When Ni₅CuAl₆ (#65) is calculated with r2SCAN, the calculated bandgap is 0.00 eV.
We ran r2SCAN with HSE06 band edges on the GaSb (001)/Ca interface (remark: this method failed a lab check: a barrier's change between two contacts on one III–V crystal; this method failed a lab check: a barrier's change between two nitrides or other such compounds on Si or Ge) and found that its n-type Schottky barrier is -0.21 eV and its p-type Schottky barrier is 0.75 eV.
We ran r2SCAN on CoRu3 (P-3m1) and found that its D_calc is 11.62 g/cc, its energy relative to the most stable decomposition products is 61 meV atom⁻¹, its cohesive energy Ec is 5.84 eV per atom and its DOS at the Fermi level is 0.85 per eV per atom.
When Tl₂NiHfO₆ (#146) is calculated with HSE06, the largest sphere-integrated Ni moment magnitude is 1.73 μ_B.
We ran HSE06 on RbTiVS₄ (#8) and found that its calculated bandgap is 1.13 eV.
We ran r2SCAN on Ni8SiP2 (Immm) (remark: metallic, and in good metals electrons carry most of the heat) and found that its B/G is 2.76, its P-wave velocity VP is 6.35 km s⁻¹, its transverse acoustic velocity is 3.14 km s⁻¹, its average elastic wave velocity vm is 3.52 km s⁻¹, its Debye temperature is 476 K and its κ_min is 1.4 W m-1 K-1.
When Pd₅Si₃ (#55) (start: r²SCAN) is calculated with G0W0 from r2SCAN, the G0W0 electron lifetime at 2 eV is 8.6 fs, the G0W0 electron inelastic mean free path at 2 eV is 4.6 nm, the inelastic lifetime τ of 2 eV holes in the G0W0 approximation is 9.0 fs, the inelastic scattering length of holes at 2 eV in the G0W0 approximation is 2.0 nm and the G0W0 electron inelastic mean free path at 5 eV is 1.6 nm.
When Sc₂CO (#166) is calculated with BEEF-vdW, the calculated bandgap is 0.56 eV.
We ran r2SCAN+rVV10 on cubic MgSe (100) with an orthorhombic KNbO₃ (100) overlayer, fit 2 and found that its ideal work of separation (W_sep) is 0.457 J m⁻² and its shortest interfacial contact distance is 2.14 angstrom.
We ran r2SCAN, Reuss's bound at 300 K on MgNb₂O₄ (#58) and found that its BR (300 K, r2SCAN) is 166.4 GPa.
We ran r2SCAN on LaPt2Ag2 (I4/mmm) and found that its EFG tensor eigenvalue Vzz for La is 11.8 ×10²¹ V/m², its EFG asymmetry parameter η at the La site is 0.00, its magnitude of e²qQ/h at the La site is 58.6 MHz, its highest NQR transition frequency for La is 12.6 MHz, its EFG tensor eigenvalue Vzz for Ag is 2.36 ×10²¹ V/m² and its EFG asymmetry parameter η at the Ag site is 0.00.
We ran r2SCAN on amorphous In64Zn36 oxide (remark: a learned potential made the glass) and found that its total dielectric constant (electronic + ionic) is 15.8.
We ran r2SCAN on ZrFe6Ga6 (Immm) and found that its incompressibility is 137 GPa.
We ran r2SCAN on CsH₂PO₂ (#62) and found that its specific heat at constant volume at 298 K is 0.446 J/g·K.
We ran HSE06 on SbTaO₄ (#88) and found that its lowest zone-centre optic mode frequency (negative when imaginary) is -118.2 cm⁻¹.
When the Sc₂V₂O₇(010) surface (#12) (on: cation) is calculated with r2SCAN+U, the energy of adsorption of NH₃ at a metal or metalloid ion site is -1.46 eV.
When C₁₅H₁₈BrNO₄S (#4) is calculated with r2SCAN+rVV10, the EFG tensor eigenvalue Vzz for N is -10.8 ×10²¹ V/m², the EFG asymmetry parameter η at the N site is 0.08, the magnitude of e²qQ/h at the N site is 5.31 MHz, the highest NQR transition frequency for N is 4.09 MHz, the EFG tensor eigenvalue Vzz for S is -27.8 ×10²¹ V/m² and the EFG asymmetry parameter η at the S site is 0.60.
We ran r2SCAN on TaNi₁₄Sn (#123) and found that its calculated bandgap is 0.00 eV.
When DyFeGe2 (P21/m) is calculated with r2SCAN, the N(EF) is 0.47 per eV per atom.
When Ta₂Se₃S₆ (#2) is calculated with HSE06, the calculated bandgap is 1.22 eV.
We ran r2SCAN+rVV10 on Mg2CdTe3 (Cc) and found that its 46 component of the elastic stiffness tensor in Voigt notation is -5.2 GPa.
We ran r2SCAN on the dilute limit of Te doping in hexagonal WC (#187) (remark: it replaces W; with a chemical potential of -0.35 eV for the replaced atom) and found that its solution energy E_sol (elemental solute reference) is 7.02 eV.
When YScAgAl (#216) is calculated with r2SCAN, the ħω_p (intraband, unscreened) is 3.18 eV, the lowest plasmon excitation energy is 12.16 eV, the plasmonic quality factor −ε1/ε2 at 633 nm is 0.10, the solar absorptance αs (opaque) is 48 %, the visible light transmittance of a 10 nm film is 35 % and the average imaginary part of the interband relative permittivity (800–2500 nm) is 27.
We ran PBEsol+DMFT on NiAg₆ (#166) and found that its largest paramagnetic-state d-shell local moment at long times is 0.410 μ_B, its maximum instantaneous local moment of a d shell is 0.986 μ_B and its mass enhancement m*/m is 1.798.